formula, space group, system, theory, result
CdMgGe2P4, No. 82, B-on-Ge substitution, "the study of a defect (r2SCAN, against HSE06's band edges)", "defect formation enthalpy at mid-gap E_F under the growth conditions most favourable to the defect 1.29 eV; defect formation energy E_f (most stable site, E_F at mid-gap, growth conditions favoring the defect) 1.29 eV"
La3Sb5O12, No. 217, Sn-on-Sb substitution, "the study of a defect (r2SCAN, against HSE06's band edges)", "defect formation enthalpy at mid-gap E_F under the growth conditions most favourable to the defect 1.02 eV; defect formation energy E_f (most stable site, E_F at mid-gap, growth conditions favoring the defect) 0.93 eV"
Ga2Ca2O5, No. 46, Fe-on-Ga substitution, "the study of a defect (r2SCAN, against HSE06's band edges)", defect formation enthalpy at mid-gap E_F under the growth conditions most favourable to the defect 0.06 eV
SnHgCu2Te4, No. 121, F interstitial defect, "the study of a defect (r2SCAN, against HSE06's band edges)", defect formation enthalpy at mid-gap E_F under the growth conditions most favourable to the defect 1.13 eV; interstitial E_f at E_F = E_g/2 (elemental chemical potential) -2.24 eV